Calculated properties

the Cu3Al intermetallic was studied in r2SCAN, where its relative formation volume equals -4.10 %, its heat of formation equals -78.0 kJ/mol and its energy relative to competing phases equals -6.0 kJ/mol. Within r2SCAN, the PtIn2-based alloy with site fractions of 1/7 Ag on the Pt sublattice and 3/14 Bi on the In sublattice (remark: it fails the test of stability) is found to have a relative formation volume of -4.13 %, a heat of formation of -0.4417 eV/atom and an energy relative to competing phases of 0.0558 eV/atom. Within r2SCAN, CuGa2 with nickel occupying 1 out of 7 copper sites is found to have a relative formation volume of -9.25 %, a heat of formation of -0.114 eV/atom and an energy relative to competing phases of 0.0041 eV/atom. Within r2SCAN, Pd3Sn with nickel occupying 5 out of 15 palladium sites (remark: it fails the test of stability) is found to have a relative formation volume of -12.0 %, a heat of formation of -0.374 eV/atom and an energy relative to competing phases of 0.060 eV/atom. NiIn with Fe on 6 of 12 Ni sites and Al on 6 of 12 In sites was studied in r2SCAN (remark: it fails the test of stability), where its relative formation volume equals 0.37 %, its heat of formation equals -0.1438 eV/atom and its energy relative to competing phases equals 0.1944 eV/atom. Within r2SCAN, Pt5Al3 is found to have a relative formation volume of -6.42 %, a heat of formation of -740.8 kJ/mol and an energy relative to competing phases of -2.48 kJ/mol. Within r2SCAN, the Ni5Ga3 intermetallic is found to have a relative formation volume of -16.5 %, a heat of formation of -276.8 kJ/mol, an energy relative to competing phases of -3.12 kJ/mol, a Young's modulus of 198 GPa, a B0 of 187 GPa and a rigidity modulus of 75 GPa. Within r2SCAN, Au7Ga2 with lead occupying 1 out of 6 gallium sites (remark: it fails the test of stability) is found to have a relative formation volume of -3.64 %, a heat of formation of -0.0545 eV/atom and an energy relative to competing phases of 0.0333 eV/atom. the CoSn2 intermetallic was studied in r2SCAN, where its relative formation volume equals -17.82 %, its heat of formation equals 7.44 kJ/mol and its energy relative to competing phases equals 9.78 kJ/mol. Pd2Zn was studied in r2SCAN, where its relative formation volume equals -2.96 %, its heat of formation equals -141.6 kJ/mol, its energy relative to competing phases equals -25.2 kJ/mol, its Young's modulus equals 145 GPa, its B0 equals 165 GPa and its rigidity modulus equals 54 GPa. AuAl was studied in r2SCAN, where its relative formation volume equals 2.63 %, its heat of formation equals -78.0 kJ/mol, its energy relative to competing phases equals -0.76 kJ/mol, its Young's modulus equals 90.2 GPa, its B0 equals 113 GPa and its rigidity modulus equals 33 GPa. the Cu6Sn5-based alloy with site fractions of 4/12 Au on the Cu sublattice and 5/10 Ga on the Sn sublattice was studied in r2SCAN, where its relative formation volume equals -3.30 %, its heat of formation equals -0.108 eV/atom and its energy relative to competing phases equals 0.044 eV/atom. Within r2SCAN, AuSn2 with platinum occupying 2 out of 8 gold sites is found to have a relative formation volume of 0.69 %, a heat of formation of -0.2547 eV/atom and an energy relative to competing phases of 0.0045 eV/atom. NiAl with Pb on 2 of 10 Al sites was studied in r2SCAN (remark: it fails the test of stability), where its relative formation volume equals -12.7 %, its heat of formation equals -0.381 eV/atom and its energy relative to competing phases equals 0.18 eV/atom. Within r2SCAN, Au3In2 with gallium occupying 2 out of 8 indium sites is found to have a relative formation volume of 1.34 %, a heat of formation of -0.2045 eV/atom and an energy relative to competing phases of 0.0027 eV/atom. the Ni3In7-based alloy with site fractions of 1/6 Fe on the Ni sublattice and 4/14 Pb on the In sublattice was studied in r2SCAN (remark: it fails the test of stability), where its relative formation volume equals -8.39 %, its heat of formation equals -0.0297 eV/atom and its energy relative to competing phases equals 0.11 eV/atom. the CuGa2-based alloy with site fractions of 2/7 Zn on the Cu sublattice and 7/14 Al on the Ga sublattice was studied in r2SCAN (remark: it fails the test of stability), where its relative formation volume equals -0.772 %, its heat of formation equals -0.0576 eV/atom and its energy relative to competing phases equals 0.057 eV/atom. the Cu5Zn8 intermetallic was studied in r2SCAN, where its relative formation volume equals -3.48 %, its heat of formation equals -156 kJ/mol and its energy relative to competing phases equals -52 kJ/mol. Au9In4 with zinc occupying 4 out of 36 gold sites was studied in r2SCAN (remark: it fails the test of stability), where its relative formation volume equals -2.38 %, its heat of formation equals -0.174 eV/atom and its energy relative to competing phases equals 0.033 eV/atom. Within r2SCAN, PtAl with tin occupying 1 out of 12 aluminum sites is found to have a relative formation volume of -7.71 %, a heat of formation of -1.04 eV/atom and an energy relative to competing phases of 0.035 eV/atom. Within r2SCAN, the Cu4Al-based alloy with site fractions of 6/16 Zn on the Cu sublattice and 1/4 Sb on the Al sublattice (remark: it fails the test of stability) is found to have a relative formation volume of -2.36 %, a heat of formation of -0.0456 eV/atom and an energy relative to competing phases of 0.12 eV/atom. AuAl2 with zinc occupying 3 out of 14 aluminum sites was studied in r2SCAN, where its relative formation volume equals 11.5 %, its heat of formation equals -0.409 eV/atom and its energy relative to competing phases equals 0.012 eV/atom. Within r2SCAN, Cu6Sn5 with antimony occupying 1 out of 10 tin sites is found to have a relative formation volume of -6.37 %, a heat of formation of -0.0290 eV/atom and an energy relative to competing phases of 0.013 eV/atom. Cu6Sn5 with iron occupying 2 out of 12 copper sites was studied in r2SCAN, where its relative formation volume equals -6.35 %, its heat of formation equals -0.0168 eV/atom and its energy relative to competing phases equals 0.030 eV/atom. NiIn with copper occupying 4 out of 12 nickel sites was studied in r2SCAN, where its relative formation volume equals -6.26 %, its heat of formation equals -0.1838 eV/atom and its energy relative to competing phases equals 0.0020 eV/atom. Ni3Ga with Sb on 2 of 5 Ga sites was studied in r2SCAN, where its relative formation volume equals -16.32 %, its heat of formation equals -0.2127 eV/atom and its energy relative to competing phases equals 0.0052 eV/atom. Cu3Sn with bismuth occupying 5 out of 10 tin sites was studied in r2SCAN (remark: it fails the test of stability), where its relative formation volume equals -9.45 %, its heat of formation equals 0.0999 eV/atom and its energy relative to competing phases equals 0.11 eV/atom. Ni3Sn4 with Ag on 3 of 9 Ni sites and Pb on 6 of 12 Sn sites was studied in r2SCAN (remark: it fails the test of stability), where its relative formation volume equals -6.39 %, its heat of formation equals -0.0293 eV/atom and its energy relative to competing phases equals 0.12 eV/atom. Within r2SCAN, the FeSb2 intermetallic is found to have a relative formation volume of -16.25 %, a heat of formation of 23.13 kJ/mol, an energy relative to competing phases of 23.13 kJ/mol, a Young's modulus of 144.900 GPa, a B0 of 78.4 GPa and a rigidity modulus of 60.8 GPa. Pt3In with Pd on 7 of 15 Pt sites and Pb on 1 of 5 In sites was studied in r2SCAN, where its relative formation volume equals -10.37 %, its heat of formation equals -0.4173 eV/atom and its energy relative to competing phases equals 0.0161 eV/atom. Within r2SCAN, the Au8Al3 intermetallic is found to have a relative formation volume of -1.98 %, a heat of formation of -288 kJ/mol, an energy relative to competing phases of -2.1 kJ/mol, a Young's modulus of 98.1 GPa, a B0 of 143 GPa and a rigidity modulus of 35 GPa. Within r2SCAN, the Au3In-based alloy with site fractions of 9/18 Ni on the Au sublattice and 2/6 Sb on the In sublattice (remark: it fails the test of stability) is found to have a relative formation volume of -10.96 %, a heat of formation of -0.0575 eV/atom and an energy relative to competing phases of 0.0789 eV/atom.